Simulation summary

orthorhombic Ag₂La (#74) | r²SCAN | energy above hull (E_hull) 0.0 meV atom⁻¹ | crystal binding energy relative to isolated atoms 3.52 eV/atom | electronic density of states at the Fermi level N(EF) 0.80 per eV per atom | bare linear specific-heat coefficient γb 5.64 mJ/(mol K²) | ρ 8.04 g/cm^3
MgRh2Sb (I4/mmm) | r²SCAN | energy above hull (E_hull) 45 meV atom⁻¹ | crystal binding energy relative to isolated atoms 4.35 eV/atom | electronic density of states at the Fermi level N(EF) 0.34 per eV per atom | bare linear specific-heat coefficient γb 3.16 mJ/(mol K²) | ρ 9.34 g/cm^3 | formation energy with SOC -0.556 eV/atom
monoclinic AgPd₃Sb (#11) | r²SCAN | energy above hull (E_hull) 58 meV atom⁻¹ | crystal binding energy relative to isolated atoms 3.83 eV/atom | electronic density of states at the Fermi level N(EF) 0.34 per eV per atom | bare linear specific-heat coefficient γb 3.95 mJ/(mol K²) | ρ 10.98 g/cm^3 | formation energy with SOC -0.285 eV/atom
orthorhombic N₂TaU (#62) | r²SCAN | energy above hull (E_hull) 0.0 meV atom⁻¹ | crystal binding energy relative to isolated atoms 7.24 eV/atom | electronic density of states at the Fermi level N(EF) 0.43 per eV per atom | bare linear specific-heat coefficient γb 4.04 mJ/(mol K²) | ρ 14.65 g/cm^3 | formation energy with SOC -1.509 eV/atom
monoclinic Ga₂Sn₅Y₄ (#10) | r²SCAN | energy above hull (E_hull) 34 meV atom⁻¹ | crystal binding energy relative to isolated atoms 4.18 eV/atom | electronic density of states at the Fermi level N(EF) 0.25 per eV per atom | bare linear specific-heat coefficient γb 6.4 mJ/(mol K²) | ρ 6.53 g/cm^3 | formation energy with SOC -0.682 eV/atom
orthorhombic AlSeZr₂ (#63) | r²SCAN | energy above hull (E_hull) 17 meV atom⁻¹ | crystal binding energy relative to isolated atoms 5.41 eV/atom | electronic density of states at the Fermi level N(EF) 0.43 per eV per atom | bare linear specific-heat coefficient γb 4.04 mJ/(mol K²) | ρ 5.97 g/cm^3
orthorhombic Ge₆Pd₄Sc₅ (#71) | r²SCAN | energy above hull (E_hull) 0.0 meV atom⁻¹ | crystal binding energy relative to isolated atoms 4.90 eV/atom | electronic density of states at the Fermi level N(EF) 0.26 per eV per atom | bare linear specific-heat coefficient γb 9.2 mJ/(mol K²) | ρ 6.87 g/cm^3
orthorhombic CaIn₅Rh₂ (#71) | r²SCAN | energy above hull (E_hull) 78 meV atom⁻¹ | crystal binding energy relative to isolated atoms 3.57 eV/atom | electronic density of states at the Fermi level N(EF) 0.40 per eV per atom | bare linear specific-heat coefficient γb 7.52 mJ/(mol K²) | ρ 7.56 g/cm^3
orthorhombic Au₄GaSn₅ (#71) | r²SCAN | energy above hull (E_hull) 73 meV atom⁻¹ | crystal binding energy relative to isolated atoms 3.35 eV/atom | electronic density of states at the Fermi level N(EF) 0.38 per eV per atom | bare linear specific-heat coefficient γb 9.0 mJ/(mol K²) | ρ 9.74 g/cm^3 | formation energy with SOC -0.075 eV/atom
orthorhombic Ir₆Mg₅Ti (#71) | r²SCAN | energy above hull (E_hull) 40 meV atom⁻¹ | crystal binding energy relative to isolated atoms 5.18 eV/atom | electronic density of states at the Fermi level N(EF) 0.34 per eV per atom | bare linear specific-heat coefficient γb 9.6 mJ/(mol K²) | ρ 12.46 g/cm^3 | formation energy with SOC -0.496 eV/atom
Ru3Rh2Pt (C2/m) | r²SCAN | energy above hull (E_hull) 26 meV atom⁻¹ | crystal binding energy relative to isolated atoms 5.91 eV/atom | electronic density of states at the Fermi level N(EF) 1.06 per eV per atom | bare linear specific-heat coefficient γb 15.06 mJ/(mol K²) | ρ 14.06 g/cm^3 | formation energy with SOC -0.002 eV/atom
AuSn2 (R-3m) | r²SCAN | energy above hull (E_hull) 60 meV atom⁻¹ | crystal binding energy relative to isolated atoms 3.35 eV/atom | electronic density of states at the Fermi level N(EF) 0.42 per eV per atom | bare linear specific-heat coefficient γb 2.94 mJ/(mol K²) | ρ 9.57 g/cm^3 | formation energy with SOC -0.044 eV/atom; vs measured: AuSn2 (Pbca): formation enthalpy -10.14 kcal/mol (298.15 K); AuSn2 (ε, orthorhombic, Pbca): density 10.07 g/cm³